Simulation summary

r2SCAN predicts that monoclinic Na$_{3}$AlF$_{6}$ has an ε$_{inf}$ of 1.84. r2SCAN predicts that 3R-ZrCl$_{2}$ (R3m) has an ε$_{inf}$ of 8.68.